Conduction-band electrons in monoclinic barium trimolybdate (space group P21/c, #14) was studied in HSE06 with spin–orbit coupling, where its Seebeck coefficient at 600 K (doping 1e+18 per cm³) equals -697 μV/K, its Seebeck coefficient at 600 K (doping 1e+19 per cm³) equals -499 μV/K, its Seebeck coefficient at 600 K (doping 1e+20 per cm³) equals -301 μV/K and its Seebeck coefficient at 600 K (doping 1e+21 per cm³) equals -105 μV/K. Within r2SCAN+U, Ti3O5 (space group Cmcm) is found to have a shear modulus of 73 GPa and a Young's modulus of 195 GPa. A (101) slab of tetragonal AsMo3Sb4Te2 (space group I4/mmm, #139) was studied in r2SCAN+rVV10 (remark: may be polar), where its surface energy equals 1.27 J/m2. Within r2SCAN+rVV10, 1L-WTeS/1L-MoSeTe is found to have a binding energy of 18.0 meV/Å², a spacing of 3.63 Å and an interface dipole of 0.140 eV. Within GGA-PBEsol, Ag2AuSn2 (space group P3m1) (at 3 GPa) (remark: doubtful: the cells may differ in a second way, such as a distortion that only some of them made, so their differences needn't come from the stated change; without LO-TO splitting) is found to have a highest zone-center phonon of 168 cm-1. Within r2SCAN+U, rhombohedral F6RuTi (space group R-3, #148) is found to have a volume of 13.0 Å³/atom. Within r2SCAN+D4, HfAg3 (space group P4/nmm) is found to have a density of 11.35 g/cm³, an energy above competing phases of 37 meV/atom and a states at Fermi level of 0.39 per eV per atom. Ni2IrTe4 (space group C2/m) was studied in r²SCAN, where its interband ε2 (3 eV) equals 11 and its interband ε2 (5 eV) equals 7.6.